{"formula": "C₃₀H₁₆Cl₂CuN₄O₄", "sg": "P1̄", "xc": "r²SCAN+rVV10", "electron effective mass me* along the b direction [m_0]": 2.1}
{"formula": "SnGe₂Br₆", "sg": "C2/m", "xc": "mTASK", "CBM effective mass [m_0]": 0.56}
{"formula": "NbIr8", "sg": "I4/mmm", "case": "neutral Ir vacancy (next to 11 Ir and 1 Nb), 27-atom cell", "xc": "r2SCAN meta-GGA", "mean radial displacement of the defect's first coordination shell (positive outward) [Å]": 0.002, "maximum host-atom displacement [Å]": 0.048}
{"formula": "YAlSi", "sg": "I41md", "xc": "r2SCAN meta-GGA", "E_form [eV per atom]": -0.67}
{"formula": "MnFe₂Pd₂Ni₇", "sg": "Pmm2", "case": "under biaxial strain of +1.5% in the (001) plane", "xc": "MACE-MPA-0 (machine-learned potential)", "strain energy per atom [meV per atom]": 3.764, "average in-plane stress (σxx + σyy)/2 (tensile > 0) [GPa]": 3.142}
{"formula": "MnPtAl", "sg": "P63/mmc", "xc": "r2SCAN meta-GGA", "stiffness coefficient c11 [GPa]": 282, "stiffness coefficient c12 [GPa]": 144, "stiffness coefficient c13 [GPa]": 79.5, "stiffness coefficient c33 [GPa]": 232, "stiffness coefficient c44 [GPa]": 32.7}
{"formula": "Mg₂AgAlSe₄", "sg": "I4̄2m", "case": "under biaxial strain of +2.4% in the (001) plane", "xc": "HSE06 hybrid DFT", "theoretical minimum direct band gap [eV]": 2.826, "strain energy per atom [meV per atom]": 4.320, "average in-plane stress (σxx + σyy)/2 (tensile > 0) [GPa]": 1.113}
{"formula": "Mn₂FeB₂", "sg": "P4/mbm", "xc": "r2SCAN meta-GGA", "TDDFT absorption depth at 30.4 nm [nm]": 24.4, "TDDFT absorption depth at 58.4 nm [nm]": 6.0, "reflectance at a wavelength of 30.4 nm from time-dependent density functional theory [%]": 0.81, "reflectance at a wavelength of 58.4 nm from time-dependent density functional theory [%]": 29.3}
{"formula": "Ac2PbAt2", "sg": "R-3m", "xc": "r²SCAN+rVV10", "theoretical bandgap energy [eV]": 0.60}
{"formula": "PaPuO₄", "sg": "I4₁/amd", "xc": "r²SCAN+U", "nearest-neighbour Pa–O distance [Å]": 2.31, "nearest-neighbour Pu–O distance [Å]": 2.42}
{"formula": "Nb₂GeSe₂", "sg": "R3̄m", "xc": "vdW-DF3-opt1", "density of electronic states g(E) within roughly 0.2 eV on either side of the Fermi level [states/eV per atom]": 0.550}
{"formula": "Ni2PtSb", "sg": "P4/mmm", "xc": "r2SCAN meta-GGA", "reflectance (λ = 450 nm) [%]": 51, "reflectance (λ = 550 nm) [%]": 60, "reflectance (λ = 633 nm) [%]": 64, "reflectance (λ = 650 nm) [%]": 65}